Simulation summary

crystal & symmetry & case & theory & remark & result \\
\hline
Heusler LuNi₂Sn & Fm3̄m & - & r²SCAN & - & DOS at EF 0.59 per eV per atom \\
Ca5MoN5 & Pbcm & - & r²SCAN & - & ratio of bulk modulus to shear modulus 1.67; longitudinal sound velocity 6.87 km s⁻¹; S-wave velocity VS 3.97 km s⁻¹; average acoustic velocity 4.40 km s⁻¹; T_Debye 521 K; minimum lattice thermal conductivity 1.3 W/m-K \\
Mg₂NiTa₂O₈ (magnesium nickel tantalum oxide) & C2/c & - & HSE06, on the structure from r²SCAN+U, of the electrons alone, at long wavelengths & - & birefringence Δn 0.068; refr. index 1.975 \\
LaWO₄Cl & Pnma & - & r²SCAN & - & m*_DOS (electrons) 2.9 mₑ; conduction-band effective DOS at 300 K 1.3e+20 cm⁻³; energy separation to the next conduction band 0.00 eV; hole mass 2.5 mₑ; hole density-of-states effective mass 4.5 mₑ; 300 K effective density of valence-band states NV 2.4e+20 cm⁻³ \\
Ca₂InGaN₂ (calcium indium gallium nitride) & P4mm & - & HSE & - & computed Eg (with SOC) 0.00 eV \\
intermetallic Ca₂Ag & Pnma & - & r²SCAN & - & 4d-projected electron count per Ag site in the occupied bands 9.9; centre of gravity of the occupied Ag 4d states with respect to the Fermi energy -5.22 eV \\
La₃Co₄Si₄ (lanthanum cobalt silicide) & Immm & - & r²SCAN & - & 5d-projected electron count per La site in the occupied bands 2.3; centre of gravity of the occupied La 5d states with respect to the Fermi energy -2.57 eV; 4f-projected electron count per La site in the occupied bands 0.2; centre of gravity of the occupied La 4f states with respect to the Fermi energy -1.58 eV; 3d-projected electron count per Co site in the occupied bands 7.9; centre of gravity of the occupied Co 3d states with respect to the Fermi energy -1.72 eV \\
Mg₃ZnO₄ (magnesium zinc oxide) & Cm & p-type transport & HSE06 + spin-orbit coupling & - & peak thermoelectric power factor per relaxation time at 300 K 19 ×10¹⁰ W/(m K² s); peak thermoelectric power factor per relaxation time at 600 K 38 ×10¹⁰ W/(m K² s); peak thermoelectric power factor per relaxation time at 900 K 49 ×10¹⁰ W/(m K² s) \\
intermetallic SrMgZnAl₂ & I4̄m2 & - & MACE-MPA-0 (machine-learned potential) & - & bulk modulus 40 GPa \\
vanadium diselenide & C2/m & - & r²SCAN+D3(BJ) & - & average volume per atom 19.4 Å3/atom \\
lenaite (silver iron sulfide) & - & calculated at 300 K & r²SCAN & - & frequency at which the normalised accumulated lattice thermal conductivity reaches 50% 25 1/cm; frequency at which the normalised accumulated lattice thermal conductivity reaches 90% 105 1/cm \\
karrooite (MgTi2O5) & Cmcm & neutral O vacancy, site 8f at 0 0.05 0.11, O-rich & r²SCAN & - & formation energy E_f 5.68 eV \\
α-Al2O3 & R-3c & Ca on Al's site next to Ca on Al's site & r²SCAN & the host may rearrange around Ca_Al–Ca_Al(+1) & trap level Et − Ev (+/0) 0.09 eV \\
barium telluride & P6₃/mmc & K substitutional on Ba & HSE & further charges may be stable & trap level Et − Ev (0/-) 0.04 eV; trap depth Ec − Et (0/-) 1.97 eV \\
Na₂TlAgBr₆ (sodium thallium silver bromide) & R3 & - & r²SCAN+rVV10 shifted to the HSE06 gap & - & long-wavelength index of refraction 2.25; ε_inf 5.07; refractive index at a wavelength of 589 nm 3.01; double refraction at long wavelengths 0.060; Δn at 589 nm 0.374; direct absorption edge (α = 1 μm⁻¹) 1.56 eV \\
CuNiO₂ (copper nickel oxide) & C2/m & (112̄) slab, O termination above CuNi & r²SCAN+U & - & local magnetic moment of the topmost Cu atoms 0.52 μB; local magnetic moment of the topmost Ni atoms 1.64 μB \\
La₃AgGeS₇ & P6₃ & - & r²SCAN & signs depend on the cell's orientation & r51 Pockels coefficient -0.51 pm/V; r33 Pockels coefficient -0.36 pm/V; r13 Pockels coefficient -0.19 pm/V; r41 Pockels coefficient 0.13 pm/V \\
intermetallic MnAu₂ & I4/mmm & at the lattice parameters of TiAu₂ & GGA-PBEsol & - & lowest zone-centre optic mode frequency (negative when imaginary) 109.0 1/cm \\
SrCa₃Se₄ (strontium calcium selenide) & Cmmm & - & r²SCAN+rVV10 & - & effective mass of holes in the c direction 0.76 mₑ; hole effective mass along the a axis 0.77 mₑ; b-axis hole mass mh,b 0.78 mₑ \\
gallium selenide (310) surface & I4̄ & - & r²SCAN+rVV10 & - & surface energy γ 0.53 J m⁻² \\
intermetallic SrMg₂Cu₂ & C2/m & - & r²SCAN & - & L* value 88; a* coordinate in CIELAB color space -1; b* value 11; C* 11 \\
Sr₃Ga₂O₅Cl₂ & P2₁2₁2₁ & - & HSE & - & computed Eg 5.25 eV \\
Ba₂OFAt & C2/m & neutral Ba vacancy (5-fold site), 30 atoms/cell & GGA-PBEsol & - & average outward displacement of the defect's nearest neighbors 0.306 angstrom; maximum atomic displacement in the host lattice 0.603 angstrom \\
SrHfV₂O₈ (strontium hafnium vanadium oxide) & C2/m & uniaxially strained by +1.5% along [001] & GGA-PBEsol & without LO-TO splitting & maximum zone-center phonon frequency (no LO-TO splitting) 959 1/cm \\